Compound; Symmetry; System; Theory; Remark; Result
hexagonal HfMo2O8 (hafnium molybdate); P63/m; -; r2SCAN; -; average volume per atom 22.2 A^3/atom
hexagonal ScZnGe; P63/mmc; -; r2SCAN; -; resistivity × MFP, worst axis 68.5 ×10⁻¹⁶ Ω m²
MgZnSe2; Cm; Li on Zn's site, site 2a at 0.75 0 0.25; r2SCAN+rVV10 with HSE06 band edges; further charges may be stable; PL FWHM (300 K, electron capture, initial charge 0) 0.38 eV
amorphous Si52La25Mg23 oxide; -; -; r2SCAN+rVV10; a learned potential made the glass; "harmonic heat capacity at 100 K 0.219 J/(g K); harmonic heat capacity at 150 K 0.332 J/(g K); harmonic heat capacity at 200 K 0.421 J/(g K); harmonic heat capacity at 250 K 0.491 J/(g K); harmonic heat capacity at 300 K 0.547 J/(g K); harmonic heat capacity at 400 K 0.627 J/(g K)"
monoclinic Ba3Fe2Ge4O14; C2; -; r2SCAN+U; -; "second-order elastic constant C11 145 GPa; second-order elastic constant C12 66.5 GPa; second-order elastic constant C13 67.7 GPa; second-order elastic constant C22 109 GPa; second-order elastic constant C23 77.0 GPa; second-order elastic constant C33 160 GPa"
triclinic C18H30N4S2; P-1; -; r2SCAN+rVV10; -; average volume per atom 9.0 A^3/atom
monoclinic V6Ga7; Cm; -; r2SCAN; -; "N_3d(E_F) of V in states/(eV·V atom) 0.84; N_4s(E_F) of Ga in states/(eV·Ga atom) 0.028; N_4p(E_F) of Ga in states/(eV·Ga atom) 0.14"
MgZnO2; P3m1; -; HSE06; -; magnetization M 0.00 μB per atom
SrPd2GeSb; P4/nmm; -; r2SCAN; -; N(E_F) including spin-orbit coupling 0.49 per eV per atom
hexagonal Mg4Pt2InGe; P-6m2; -; r2SCAN; -; "ω_p 4.59 eV; rms electron group velocity at E_F 9.74 ×10⁵ m/s; bulk resistivity × electron mean free path 23.7 ×10⁻¹⁶ Ω m²; ω_p,min 1.28 eV; largest principal plasma frequency 5.55 eV; figure of merit ρλ along the optimal transport axis 16.3 ×10⁻¹⁶ Ω m²"
orthorhombic Ir5PdAl6; Cmmm; -; r2SCAN; -; average volume per atom 13.6 A^3/atom
Sr2LaAg3; Cmmm; -; r2SCAN; -; "average net Bader charge per Sr atom 1.29 e; average net Bader charge per La atom 1.32 e; average net Bader charge per Ag atom -1.30 e"
Ca2ZnAs2; Cmc21; at 600 K; r2SCAN; -; "frequency at 50% cumulative lattice thermal conductivity for 100 nm grains 56 cm⁻¹; frequency at 90% cumulative lattice thermal conductivity for 100 nm grains 153 cm⁻¹"
L12 Ni3Ge; -; -; PBEsol; -; minimum optical phonon frequency ω_min at the Γ point (imaginary modes negative) 171.5 cm⁻¹
triclinic K2PtPu3O12; P1; -; HSE06; -; computed E_gap 2.12 eV
Mg4P6N12Se; I-43m; electrons; r2SCAN with spin–orbit coupling; -; "Seebeck coefficient S at T = 600 K and doping concentration 1e+18 cm⁻³ -486 μV K⁻¹; Seebeck coefficient S at T = 600 K and doping concentration 1e+19 cm⁻³ -291 μV K⁻¹; Seebeck coefficient S at T = 600 K and doping concentration 1e+20 cm⁻³ -119 μV K⁻¹"
Ti2Nb3Mo2; C2/m; -; r2SCAN; -; formation energy from the elements -0.03 eV per atom
rhombohedral Sr3Ce3NpN8; R-3m; -; r2SCAN; -; "average net Bader charge per Sr atom 1.47 e; average net Bader charge per Ce atom 2.02 e; average net Bader charge per Np atom 2.26 e; average net Bader charge per N atom -1.59 e"
K2VF5; Immm; -; r2SCAN+U; -; "E_hull 5 meV atom⁻¹; calculated density 2.82 g/cc"
Sr2ZnSbP; P21/m; Al on Zn's site, in the growth that favours it most; r2SCAN+rVV10 with HSE06 band edges; -; "defect formation energy at the valence band maximum (q = +1) 0.36 eV; defect formation energy at the valence band maximum (q = 0) 1.06 eV"
In3GaAsPSb2; Cm; -; LDA; -; energy relative to the composition-weighted average of In3GaAs2Sb2 and In3GaP2Sb2 in their Cm forms -1.088 meV atom⁻¹
SrGa2SiO6; C2/c; -; r2SCAN; -; "principal EFG component V_zz at the Sr site -8.93 ×10²¹ V/m²; electric field gradient asymmetry η at the strontium nucleus 0.81; absolute value of the nuclear quadrupole coupling constant of strontium 65.8 MHz; highest Sr NQR frequency 10.4 MHz; principal EFG component V_zz at the Ga site -8.75 ×10²¹ V/m²; electric field gradient asymmetry η at the gallium nucleus 0.79"
rhombohedral LaLuS2; R-3m; -; r2SCAN; -; electron-phonon resistivity at 300 K 20.9 μΩ-cm
orthorhombic La2InBi; Cmcm; -; r2SCAN+rVV10; -; "imaginary dielectric function ε_2 (interband only) at 3 eV 10; imaginary dielectric function ε_2 (interband only) at 5 eV 9.8"
orthorhombic PdNiAuIn; Pmmm; ε_biax = -2% in the (001) plane; OFR2; doubtful; average electron speed at the Fermi level 4.172 10⁵ m/s
monoclinic HfO2; P21/c; Ca on Hf's site next to Ca on Hf's site; HSE06; -; "binding energy E_b for E_F = E_v + E_g/2 (positive = bound) -0.77 eV; binding energy E_b for n-type limit, E_F = E_c (positive = bound) -0.77 eV"
orthorhombic Pr4BiPdSe3; Amm2; -; r2SCAN+rVV10; -; "G 29 GPa; elastic modulus (E) 78 GPa"
Zr2Pd9Ag; P4/mmm; -; r2SCAN; -; bulk modulus 170 GPa
KBa6Ag3Te14; P63/mcm; (20-21) surface; r2SCAN+rVV10; may be polar; surface formation energy 0.56 J m⁻²
triclinic RbAg3Te2; P-1; nonmagnetic calculation; r2SCAN+rVV10; -; formation energy from the elements -0.45 eV per atom
LaScAl2O6; R32; -; PBEsol; -; average volume per atom 10.2 A^3/atom
tetragonal Ca2Pd5Cu2Ge; P4/mbm; -; r2SCAN; -; "real part of the relative permittivity at 633 nm -2.2; dielectric loss factor ε″ at 633 nm wavelength 21"